Computed values

Crystal; Symmetry; Theory; Result
YCu2Si2; I4/mmm; DFT-r2SCAN; "unit cell volume 155.8 Å³; number of atoms in the cell 10; volume per atom 15.58 Å³"
monoclinic VNi5; C2/m; DFT-r2SCAN; volume of the unit cell (Z = 2) 129.0 Å³
rhombohedral PbSnTe2; R3m; DFT (LDA); conventional cell volume (hexagonal axes, Z = 3) 389.4 Å³
B2 MgEr; -; PET-OMat-S (machine-learned potential); conventional cell volume (2 atoms) 53.03 Å³